DFT results

Formula & Symmetry & Method & Result \\
\hline
AmK4F10 & C2/m, no. 12 & DFT (r2SCAN) & magnitude of the spin contribution to the americium magnetic moment in the presence of SOC 3.58 μB \\
ScCeTl2Te4 & P2/m, no. 10 & r²SCAN+rVV10 & magnitude of the spin contribution to the cerium magnetic moment in the presence of SOC 1.04 μB \\
Ba3MgNp2O9 & P-3m1 & DFT (r2SCAN) & magnitude of the spin contribution to the neptunium magnetic moment in the presence of SOC 1.62 μB \\
TlV(SO4)2 & R-3 & r²SCAN+U & magnitude of the spin contribution to the vanadium magnetic moment in the presence of SOC 1.58 μB; total ms (with SOC) 2.00 μB per formula unit \\